Formula  Symmetry  Method  Result
AlInB2Sb4  P-4m2  PET-OMat-S (machine-learned potential)  volume of the conventional unit cell (16 atoms) 404.4 Å³
Mg1 O2 Sn1  P4/nmm  PBE+D3(BJ)  volume of the conventional unit cell (8 atoms) 115.6 Å³
In2AlP2As  P3m1  MACE-MPA-0 (machine-learned potential)  volume of the conventional unit cell 152.7 Å³; number of atoms in the cell 6; volume per atom 25.46 Å³
Cd1 Pb1 Sn1 Te3  P3m1  vdW-DF3-opt2  volume of the conventional unit cell (6 atoms) 187.9 Å³